Computed values

C8H8I4 in P21/c; HSE06+D3(BJ); unit-cell volume (40 atoms): 594.8 Å³